First-principles data

BaSrCa₂Pd (space group P4/mmm, #123) / r2SCAN / colour CIELAB (L*): 82 / colour CIELAB (a*): -7 / colour CIELAB (b*): 18 / colour CIELAB (C*): 19
CuGaGeS₄ (space group I4̄, #82), temperature: 600 K / r2SCAN / cubic forces at classical thermal displacements percent of harmonic: 25 / four phonon percent of heat carrying phonons scattering: 20 / tunnelling percent of conductivity: 3